DFT results

* monoclinic LiBaTiF₆ (space group C2/c): r2SCAN+U shifted to the HSE06 gap refractive index at 589 nm for light polarized at 15° to a 1.47, refractive index nb at 589 nm 1.48, 589 nm refractive index for polarization 15° off the c-axis 1.49
* SnTa4Se8 (space group P63/mmc): DFT-r2SCAN density of electronic states at εF 0.29 per eV per atom
* SrAg2ZnF8 (space group P-1): DFT-r2SCAN C11 48.6 GPa, C12 41.7 GPa, C13 47.9 GPa, C22 105 GPa, C23 50.0 GPa, C33 96.1 GPa
* Sb₂Se₃(100)/AgLaOS(102) interface: r2SCAN+rVV10 with HSE06 band edges VBM of the film relative to the substrate 0.29 eV, CBM of the film relative to the substrate -0.76 eV
* Mn2Fe3Pd3 (space group R-3m): PET-OMat-S (machine-learned potential) (remark: not the ground state) VRH shear modulus G 49.83 GPa, E_VRH 131.3 GPa, stiffness matrix element C11 202.8 GPa, stiffness matrix element C12 88.00 GPa, stiffness matrix element C13 58.38 GPa, stiffness matrix element C33 262.6 GPa
* monoclinic Na₂Ni(CO₃)(SO₄) (space group P2₁/m): r2SCAN+U average QTAIM atomic volume of Na 8.7 Å³, average QTAIM atomic volume of Ni 9.4 Å³, average QTAIM atomic volume of C 3.4 Å³, average QTAIM atomic volume of S 3.5 Å³, average QTAIM atomic volume of O 16.1 Å³
* CsCl-type RhAl, T = 600 K: DFT-r2SCAN median mean free path of heat-carrying phonons 22 nm, median speed of heat-carrying phonons 3.1 km/s, κ-weighted median phonon relaxation time 6.5 ps
* rhombohedral ZnInAsSe (space group R3m), T = 600 K: r2SCAN+rVV10 cubic anharmonicity of the forces at classical thermal amplitudes as a percentage of the harmonic term 28, percentage contribution of four-phonon processes to the scattering of heat-carrying phonons 27, coherence contribution to lattice thermal conductivity in percent 3
* Sc2FeRh (space group Fm-3m), (311) surface: DFT-r2SCAN specific surface energy 1.62 J m-2
* rhombohedral VMoF₆ (space group R3̄): r2SCAN+U root-mean-square displacement of vanadium along the c axis at 298 K 0.079 angstrom, rms vibrational amplitude of vanadium in a direction perpendicular to c at 298 K 0.083 angstrom, root-mean-square displacement of molybdenum along the c axis at 298 K 0.078 angstrom, rms vibrational amplitude of molybdenum in a direction perpendicular to c at 298 K 0.082 angstrom, root-mean-square displacement of fluorine along the c axis at 298 K 0.118 angstrom, rms vibrational amplitude of fluorine in a direction perpendicular to c at 298 K 0.111 angstrom
* tetragonal Sr₂CuRuO₆ (space group I4/m): r2SCAN+U bare conduction-electron plasma energy Ep 1.48 eV, lowest bare plasma energy over all polarisations 1.30 eV, percentage of solar radiation absorbed by an opaque slab 73 %, visible light transmittance of a 10 nm film 52 %, hyperbolic bandwidth 0.00 eV, absorptive part ε2 of the interband dielectric function averaged from 800 to 2500 nm 2.5
* cubic ordered Mg₀.₂₅Zn₀.₇₅O (space group P4̄3m), -3% [001] uniaxial strain: MACE-MPA-0 (machine-learned potential) strain energy per atom 1.984 meV/atom, uniaxial tensile stress (negative in compression) -1.579 GPa
* monoclinic Ca₂RuO₄ (space group P2₁/c), dilute Al solute: DFT-r2SCAN (remark: it replaces Ru; with a chemical potential of -0.4 eV for the replaced atom) solution energy relative to the elemental solute -5.98 eV
* BaSrAg2As2 (space group P-3m1), electrons: r2SCAN + spin-orbit coupling (remark: The undoped crystal's own electrons and holes change the coefficient by 10 μV/K or more up to 10¹⁹ per cm³ at 600 K and up to 10¹⁹ at 900 K, and the second set's often at heavier doping and lower temperature too. Those values, of which some even have their sign reversed, hang on the gap, and on giving electrons and holes the same relaxation time. r2SCAN usually makes a gap too narrow. HSE06 gives these bands a gap of 0.52 eV) thermoelectric power (TEP) at 900 K with doping of 1e+18 per cubic centimetre 56 μV/K, thermoelectric power (TEP) at 900 K with doping of 1e+19 per cubic centimetre -147 μV/K, thermoelectric power (TEP) at 900 K with doping of 1e+20 per cubic centimetre -291 μV/K, thermoelectric power (TEP) at 900 K with doping of 1e+21 per cubic centimetre -135 μV/K
* rhombohedral Fe₅Co₂ (space group R3̄m): DFT-r2SCAN (remark: metallic, and in good metals electrons carry most of the heat) bulk-to-shear modulus ratio 1.80, longitudinal speed of sound 6.46 km/s, shear wave velocity 3.65 km/s, vm 4.06 km/s, TD 535 K, minimum lattice thermal conductivity 1.5 W/m·K
* HfRh2Zn (space group Fm-3m): rVV10 density of states within about 0.2 eV of the Fermi energy 0.254 states/eV per atom, average band velocity magnitude at EF 4.221 10⁵ m/s
* monoclinic La₂Pd₃Zn₂ (space group C2/m): DFT-r2SCAN cell volume per atom 20.6 Å^3/atom
* triclinic Ta₄Nb₃Mo₂ (space group P1̄): DFT-r2SCAN mean Bader charge on tantalum atoms 0.11 e, mean Bader charge on niobium atoms 0.24 e, mean Bader charge on molybdenum atoms -0.58 e
* orthorhombic La₂PdO₄ (space group Cmce): DFT-r2SCAN splitting of the top two valence bands 0.00 eV
* GaN covered by a-Mg₂Ta₂O₇: r2SCAN with hybrid band edges (remark: a learned potential made the glass; this method failed a lab check: barrier for electrons) ΔEc (insulator relative to the semiconductor) 1.665 eV
* trigonal TaNb₂Te₄Se₂ (space group P3m1): r2SCAN+rVV10 magnitude of the Ta spin magnetic moment with spin-orbit coupling 0.36 μB, magnitude of the Nb spin magnetic moment with spin-orbit coupling 0.53 μB
* tetragonal UW₄C₄ (space group P4/m): DFT-r2SCAN U 6d partial density of states at the Fermi level per eV per U atom 0.14, U 5f partial density of states at the Fermi level per eV per U atom 1.18, W 5d partial density of states at the Fermi level per eV per W atom 0.54, C 2p partial density of states at the Fermi level per eV per C atom 0.14
* LiBeN2H5F4 (space group Pna21): DFT-r2SCAN bulk modulus B 37 GPa
* tetragonal V₂Ir₃Zn (space group P4/mmm), substitutional aluminum on the zinc site, 1 of 4 replaced: DFT-PBEsol substitution energy E_sub -1.22 eV